Compound; Space group; Theory; Spectral width of the hyperbolic regime [eV]; Average imaginary part of the interband relative permittivity (800–2500 nm)
NiCu4Zn4; I4/mmm; r2SCAN; 0.00; 12
Hf2ZrCo; P4/mmm, No. 123; r2SCAN; 0.00; 42
Y4RhCu2Zn; R-3m, No. 166; r2SCAN; 0.00; 31
Au4ZnIn2Sn3; P3m1, No. 156; r2SCAN; 0.00; 53